Simulation summary

Calculations on Y₂NI₃ (space group C2/m) with r2SCAN+rVV10 yield a mean Y Bader volume of 15.3 Å³, a mean N Bader volume of 19.1 Å³ and a mean I Bader volume of 44.6 Å³. Calculations on radium strontium osmium oxide (Ra₂SrOsO₆) (space group I4/m) with r²SCAN yield a mean Ra Bader volume of 26.8 Å³, a mean Sr Bader volume of 15.0 Å³, a mean Os Bader volume of 9.8 Å³ and a mean O Bader volume of 13.9 Å³.